{"compound": "Zr5Rh4Zn", "space_group": "P4/mmm", "method": "r²SCAN", "λ at the reflectance dip [nm]": 450, "reflectance R(λ_dip) [%]": 37}
{"compound": "CrRh4", "space_group": "I4/mmm", "method": "r²SCAN", "λ at the reflectance dip [nm]": 440, "reflectance R(λ_dip) [%]": 70}